| Compound | Symmetry | Functional | Remark | Result |
|---|---|---|---|---|
| VFeB3 | #63 | r²SCAN | - | unscreened plasma energy of free electrons 3.29 eV; least unscreened plasma energy over polarisations 2.21 eV; sunlight absorbed by an opaque piece 44 %; daylight through a 10 nm film 21 %; width of hyperbolic range 0.00 eV; mean interband ε2 from 800 to 2500 nm 34 |
| Sc5O7 | #12 | linear response in r²SCAN | - | electron-phonon coupling λ 0.288 |
| YNiGa2 | #63 | r²SCAN | metallic, and in good metals electrons carry most of the heat | electronic thermal conductivity by Wiedemann Franz at 300 K 32 W/(m K); bulk over shear modulus 1.80; longitudinal sound speed 5.01 km/s; transverse sound speed 2.83 km/s; mean sound speed 3.14 km/s; Debye temperature 363 K; minimum lattice thermal conductivity 0.89 W/(m K) |
| bismuth sulfate | #15 | r²SCAN | - | calculated least direct gap with spin-orbit coupling 3.69 eV |